First-principles data

VHSeS in No. 160; r2SCAN+rVV10 shifted to the HSE06 gap; calculated absorption threshold measured from the band-gap energy 0.99 eV; direct absorption onset at α = 10 μm⁻¹ 2.61 eV; optical absorption coefficient for vertical transitions at a wavelength of 589 nm 0.00 per μm; ideal solar cell efficiency for a 0.5 μm thick absorber with direct absorption only 7.3 %